First-principles data

- VCr4Ir5 (P4/mmm), 193Ir Mössbauer spectrum: r²SCAN average isomer shift relative to Ir metal 1.19 mm/s
- Ru3Ir7 (C2/m), 193Ir Mössbauer spectrum: r²SCAN average isomer shift relative to Ir metal 0.46 mm/s
- Ir₅Ti (Cmmm, #65), 193Ir Mössbauer spectrum: r²SCAN average isomer shift relative to Ir metal 0.46 mm/s